Calculated properties

compound, space group, system, theory, remark, result
ilmenite-type ZnGeO3, R-3, interstitial H, r²SCAN with HSE06 band edges, -, transition level above valence band (+1/0) 4.40 eV; transition level below conduction band (+1/0) 0.02 eV
Ge2TeSe, Pm, Te(i) defect, r²SCAN+rVV10 with HSE06 band edges, further charges may be stable, transition level above valence band (0/-2) 0.18 eV; transition level below conduction band (0/-2) 0.02 eV
MoSeS, P-3m1, N on Se's site, r²SCAN+rVV10 with HSE06 band edges, -, transition level above valence band (0/-1) 0.17 eV; transition level below conduction band (0/-1) 1.12 eV
beta-In2S3, -, "Zn(In) defect, at (0, 0.25, 0.2) on a 8e lattice site", r²SCAN with HSE06 band edges, -, transition level above valence band (0/-1) 0.55 eV; transition level below conduction band (0/-1) 1.32 eV
In7GeIrO8, F-43m, V(Ir) defect, r²SCAN with HSE06 band edges, -, transition level above valence band (+2/+1) 0.11 eV; transition level below conduction band (+2/+1) 1.27 eV; transition level above valence band (+1/0) 1.38 eV; transition level below conduction band (+1/0) 0.01 eV
diamond cubic Si, Fd-3m, (In(Si)–C(i)) defect complex, r²SCAN, -, transition level above valence band (0/-1) 0.44 eV
MgGa2GeN4, I-42m, Ga(Ge) defect, HSE, further charges may be stable, transition level above valence band (0/-1) 0.61 eV; transition level below conduction band (0/-1) 2.82 eV
InAlSb2, R3m, Sb on Al's site, HSE, -, transition level above valence band (+2/+1) 0.24 eV; transition level below conduction band (+2/+1) 0.92 eV; transition level above valence band (+1/0) 0.59 eV; transition level below conduction band (+1/0) 0.58 eV
HfO2, Pca21, interstitial O, PBE0, -, transition level above valence band (0/-2) 2.75 eV
amorphous In–O (40 at.% In and 60 at.% O), -, "B(In) defect, ⟨…⟩ over sites", HSE, this method failed its lab check; a learned potential made the glass; the carrier often lies away from the defect, transition level above valence band (+1/0) 0.84 eV; transition level below conduction band (+1/0) 1.28 eV
Sc2TeO6, P42/mnm, Sc(i) defect, HSE, -, transition level above valence band (+3/+1) 2.34 eV; transition level below conduction band (+3/+1) 2.01 eV; transition level above valence band (+1/-1) 2.81 eV; transition level below conduction band (+1/-1) 1.54 eV
Rb2MoO2F4, Ama2, "Rb vacancy, site 4b at 0.25 0.05 0", HSE, further charges may be stable, transition level above valence band (0/-1) 0.83 eV; transition level below conduction band (0/-1) 4.28 eV